First-principles data

## Ag2Zn3SiAs4 (Pbca)
r2SCAN+rVV10 results
net magnetic moment: 0.00 μB per formula unit